DFT results

When Sr2LuWO6 (space group C2/m) is calculated with MS-B86bl, the conventional cell volume is 280.2 Å³ and the number of atoms in the cell is 20.